{"formula": "AlPtNb6", "sg": "Pm-3, No. 200", "xc": "PBEsol+DMFT", "γ [mJ/(mol K²)]": 40.912}
{"formula": "CoTaGe", "sg": "P4/nmm, No. 129", "case": "-0.75% [001] uniaxial strain", "xc": "PBEsol+DMFT", "γ [mJ/(mol K²)]": 3.360}
{"formula": "Sc3Co2Ga", "sg": "P4/mmm", "case": "-3.6% uniaxial strain along [001]", "xc": "PBEsol+DMFT", "γ [mJ/(mol K²)]": 18.198}
{"formula": "AgRuO4", "sg": "I-4, No. 82", "xc": "PBEsol+DMFT", "γ [mJ/(mol K²)]": 23.202}